First-principles data

Sr2PtHfO6 (C2/m) by r2SCAN shifted to the HSE06 gap => direct optical absorption onset E_onset at 1 μm⁻¹ 3.85 eV, computed onset–gap separation (E_onset − E_gap) 0.37 eV, direct optical absorption onset E_onset at 10 μm⁻¹ 4.50 eV, direct absorption coefficient at 589 nm 0.00 per μm, limiting efficiency of a 0.5-micrometre-thick solar cell based on the direct absorption spectrum 0.3 %
La2Mo2O9 (lanthanum dimolybdate) (P1) by r2SCAN => powder SHG coefficient 2.29 pm/V, max. d_SHG (all polarizations parallel) 4.32 pm/V, Miller's delta 0.060 pm/V
C8H12Cl2CuN6 (P21/c) by r2SCAN+rVV10 shifted to the HSE06 gap => direct optical absorption onset E_onset at 1 μm⁻¹ 4.08 eV, computed onset–gap separation (E_onset − E_gap) 0.50 eV, direct optical absorption onset E_onset at 10 μm⁻¹ 5.32 eV, direct absorption coefficient at 589 nm 0.00 per μm, limiting efficiency of a 0.5-micrometre-thick solar cell based on the direct absorption spectrum 0.0 %
scheelite-type lanthanum orthoarsenate, Si replacing As by HSE06 => (0/1-) acceptor level above the valence band 1.25 eV, (0/1-) acceptor level below the conduction band 5.02 eV